compound & space group & method & daylight transmittance of a metal's 10 nm film by DMFT [%] & paramagnet's gap in DMFT's optics [eV] & weight of the conductivity under 0.5 eV by DMFT, as a share of the bands' [%] & absorption coefficient at 5000 nm by DMFT [per μm] & reflectance at 5000 nm by DMFT [%] & solar absorptance of a flat surface by DMFT [%] & measured \\
\hline
Fe₃Si & I4̄2m & r²SCAN+DMFT at 600 K with a fixed double counting & 25 & 0.0 & 79 & 28.4 & 84 & 41.5 & Fe3Si (Fm-3m): band gap 0 eV (metallic, no gap) \\